Calculated properties

According to r2SCAN, lanthanum nickel gallium phosphide (La2Ni4GaP3) (#115) has a worst-axis ρ0λ of 28.0 ×10⁻¹⁶ Ω m².

At the r2SCAN+rVV10 level, barium bismuth iodide (Ba4BiI3) (#13) shows a worst-axis ρ0λ of 39.2 ×10⁻¹⁶ Ω m².

At the r2SCAN level, intermetallic MgAgIn14 (#123) shows a worst-axis ρ0λ of 12.7 ×10⁻¹⁶ Ω m².

At the r2SCAN level, intermetallic Ti6RhZn5 (#71) shows a worst-axis ρ0λ of 50.7 ×10⁻¹⁶ Ω m².

At the r2SCAN level, nickel platinum germanide (Ni2PtGe) (#123) shows a worst-axis ρ0λ of 23.8 ×10⁻¹⁶ Ω m².

At the r2SCAN level, lanthanum silver silicide (La4Ag3Si) (#123) shows a worst-axis ρ0λ of 34.2 ×10⁻¹⁶ Ω m² and a spin polarization of the current of -12 %.

At the r2SCAN level, intermetallic Ba3Sr2Ca4 (#12) shows a worst-axis ρ0λ of 65.1 ×10⁻¹⁶ Ω m² and a spin polarization of the current of 25 %.

At the r2SCAN level, intermetallic Ag2Au9In (#123) shows a worst-axis ρ0λ of 10.6 ×10⁻¹⁶ Ω m².

According to r2SCAN, intermetallic BaGaSn (#194) has a worst-axis ρ0λ of 33.7 ×10⁻¹⁶ Ω m².

At the r2SCAN level, As3Sc8Se4 (#12) shows a worst-axis ρ0λ of 28.7 ×10⁻¹⁶ Ω m².

According to r2SCAN, RhPt3Zn (Cmcm) has a worst-axis ρ0λ of 25.2 ×10⁻¹⁶ Ω m².

At the r2SCAN level, intermetallic La5In2Bi (#140) shows a worst-axis ρ0λ of 47.9 ×10⁻¹⁶ Ω m² and a spin polarization of the current of 22 %.

At the r2SCAN level, DyHg2 (P6/mmm) shows a worst-axis ρ0λ of 17.1 ×10⁻¹⁶ Ω m² and a spin polarization of the current of 10 %.

At the r2SCAN level, intermetallic La2MgAu3Ga4 (#115) shows a worst-axis ρ0λ of 20.3 ×10⁻¹⁶ Ω m².

At the r2SCAN level, intermetallic Ca3PdAg (#14) shows a worst-axis ρ0λ of 32.8 ×10⁻¹⁶ Ω m².

According to r2SCAN, zirconium titanium antimonide (ZrTi3Sb4) (#146) has a worst-axis ρ0λ of 18.6 ×10⁻¹⁶ Ω m².

According to r2SCAN, palladium bismuth antimonide (Pd2BiSb) (#187) has a worst-axis ρ0λ of 10.9 ×10⁻¹⁶ Ω m².

According to r2SCAN, La3Mg3Pt2Cu (P-62m) has a worst-axis ρ0λ of 24.2 ×10⁻¹⁶ Ω m².

At the r2SCAN+rVV10 level, yttrium cobalt telluride (Y6CoTe2) (#38) shows a worst-axis ρ0λ of 99.6 ×10⁻¹⁶ Ω m².

At the r2SCAN+rVV10 level, La5Se5S2 (C2/m) shows a worst-axis ρ0λ of 234 ×10⁻¹⁶ Ω m².

At the r2SCAN level, titanium iron germanide (TiFeGe) (#139) shows a worst-axis ρ0λ of 15.5 ×10⁻¹⁶ Ω m² and a spin polarization of the current of 25 %.

At the r2SCAN level, La2Ni3Si5 (Ibam) shows a worst-axis ρ0λ of 38.8 ×10⁻¹⁶ Ω m².

At the r2SCAN level, Au6BiGe2 (#12) shows a worst-axis ρ0λ of 14.3 ×10⁻¹⁶ Ω m².

At the r2SCAN level, Hf2TiAs3 (P-3m1) shows a worst-axis ρ0λ of 20.9 ×10⁻¹⁶ Ω m².

At the r2SCAN level, intermetallic CaRhPtGa2 (#129) shows a worst-axis ρ0λ of 25.2 ×10⁻¹⁶ Ω m².

At the r2SCAN level, scandium platinum silicide (ScPtSi) (#62) shows a worst-axis ρ0λ of 32.7 ×10⁻¹⁶ Ω m².

According to r2SCAN, intermetallic Zn5Al4 (#139) has a worst-axis ρ0λ of 6.87 ×10⁻¹⁶ Ω m².

According to r2SCAN, magnesium ruthenium germanide (Mg2Ru2Ge) (#127) has a worst-axis ρ0λ of 21.9 ×10⁻¹⁶ Ω m² and a spin polarization of the current of -15 %.

According to r2SCAN, intermetallic AgZn5Al4 (#12) has a worst-axis ρ0λ of 10.0 ×10⁻¹⁶ Ω m².

At the r2SCAN level, intermetallic BaAu2Ga3 (#12) shows a worst-axis ρ0λ of 41.8 ×10⁻¹⁶ Ω m².

At the r2SCAN level, zirconium vanadium aluminum nitride (Zr2VAlN) (#123) shows a worst-axis ρ0λ of 17.3 ×10⁻¹⁶ Ω m².

At the r2SCAN level, yttrium palladium germanide (Y2Pd3Ge4) (#64) shows a worst-axis ρ0λ of 24.2 ×10⁻¹⁶ Ω m².